Calculated properties

| Compound | Space group | Theory | Result |
|---|---|---|---|
| CaZrSe2 | P63/mmc | MS1 | cell volume V 183.6 Å³; number of atoms in the cell 8; volume per atom 22.96 Å³ |
| PuRh3 | Pm-3m | LDA | cell volume V (4 atoms) 59.66 Å³ |
| delafossite AgAlO2 | R-3m | MACE-MPA-0 (machine-learned potential) | cell volume V (hexagonal axes) 138.2 Å³; number of atoms in the cell 12 |
| InSb | R-3m | r2SCAN+rVV10 | cell volume V (hexagonal axes, Z = 6) 420.4 Å³; volume per atom 35.03 Å³ |
| Cs6OCl4 | R-3c | PBEsol | cell volume V (hexagonal axes) 2458 Å³; number of formula units Z 6; volume per atom 37.24 Å³ |
| CsCl-type LiHg | Pm-3m | PBE | cell volume V 37.07 Å³; number of formula units Z 1; volume per atom 18.54 Å³ |
| hexagonal WO3 | P6/mmm | PBE | cell volume V 183.8 Å³; number of atoms in the cell 12 |
| KNa2PbF8 | P2/m | r2SCAN | cell volume V 193.8 Å³; number of formula units Z 1; volume per atom 16.15 Å³ |
| MnTe2 | Cmce | r2SCAN+rVV10 | cell volume V 323.3 Å³; number of atoms in the cell 12 |
| YPS | Pnma | r2SCAN | cell volume V 480.5 Å³; number of atoms in the cell 24; volume per atom 20.02 Å³ |
| MoZn7 | Fm-3m | r2SCAN | cell volume V 457.0 Å³; number of atoms in the cell 32 |
| BaCaAu3 | Cmcm | r2SCAN | cell volume V (20 atoms) 542.8 Å³ |
| MgAgAl | Imma | SevenNet-0 (machine-learned potential) | cell volume V 223.8 Å³; number of atoms in the cell 12 |
| In5GaPBi5 | Pmm2 | PBE+D3 | cell volume V (Z = 1) 350.0 Å³ |
| BaAlGaB2O7 | R3 | SevenNet-0+D3(BJ) (machine-learned potential) | cell volume V (hexagonal axes) 556.7 Å³; number of formula units Z 3; volume per atom 15.46 Å³ |
| LiVTe2 | C2/m | r2SCAN+rVV10 | cell volume V 184.0 Å³; number of atoms in the cell 8; volume per atom 23.00 Å³ |